First-principles data

compound & symmetry & system & functional & mean outward shift of the defect site's first shell of neighbours [Å] & largest shift of a host atom [Å] \\
\hline
orthorhombic Ge7Sn & Pmn21, #31 & neutral Ge antisite on the Sn site, supercell of 32 atoms & r2SCAN & -0.116 & 0.146 \\